{"compound": "Ba2InGaO5", "space_group": "Imma", "system": "H_{i} defect", "method": "r2SCAN with HSE06 band edges", "(+/-) transition level above the valence band [eV]": 2.32}
{"compound": "sinoite (disilicon dinitride oxide)", "system": "P_{Si}–H_{i} center", "method": "hybrid DFT (HSE06)", "remark": "P_Si–H_i(+2) is lower with its parts further apart", "(2+/0) transition level above the valence band [eV]": 2.61, "(2+/0) transition level below the conduction band [eV]": 4.00}
{"compound": "double perovskite tricalcium tungstate", "system": "C_{O} defect, 4e site (0.26, 0.73, 0.43)", "method": "hybrid DFT (HSE06)", "(+/0) donor level above the valence band [eV]": 3.19, "(+/0) donor level below the conduction band [eV]": 1.55, "(0/2-) transition level above the valence band [eV]": 3.19, "(0/2-) transition level below the conduction band [eV]": 1.55}
{"compound": "ordered Hf0.5Zr0.5O2", "space_group": "Pc", "system": "Mg_{Hf}–H_{i} center, compositionally ordered alloy", "method": "DFT (r2SCAN)", "remark": "the host may rearrange around Mg_Hf–H_i(+2); a lower state of Mg_Hf–H_i(+2) may be missing; the host may rearrange around Mg_Hf–H_i(+1)", "(2+/+) double donor level above the valence band [eV]": -0.12}